First-principles data

## Sc0.5Mn0.5Se (Fm-3m), random alloy
r2SCAN results
formation energy: -1.33 eV per atom

## SnAl$_2$Zr$_5$ (I4/mcm)
r2SCAN results
formation energy: -0.47 eV per atom

## PuKCs$_2$Cl$_6$ (P2$_1$/c)
r2SCAN+rVV10 results
formation energy: -2.44 eV per atom

## LiNiAs (F$\bar{4}$3m)
mBEEF results
formation energy: -0.43 eV per atom

## Sn$_4$AgAu (Imma)
PET-OMat-S (machine-learned potential) results
remark: doubtful: it relaxed to a cell whose proportions differ from the given one's by over 8%
formation energy: -0.05 eV per atom

## Cu$_3$RhHf$_2$ (P4mm)
LDA results
remark: doubtful: it includes the strain energy of another functional's geometry
formation energy: -0.36 eV per atom

## V$_2$La$_3$N$_6$ (I4/mmm)
r2SCAN results
formation energy: -1.53 eV per atom

## AuCa$_2$P (Fm$\bar{3}$m)
PET-MAD-S 1.6 (machine-learned potential) results
formation energy: -1.02 eV per atom

## Ni$_2$ZrSi$_2$ (I4/mmm)
RPA@r2SCAN results
formation energy: -0.74 eV per atom

## ZrIBr$_2$ (Ama2)
HSE06+D3(BJ) results
formation energy: -1.65 eV per atom

## Sn$_3$GeSi$_{10}$ (R3m)
LDA results
formation energy: 0.11 eV per atom

## GaTeI$_7$ (Pc)
r2SCAN+rVV10 results
formation energy: -0.31 eV per atom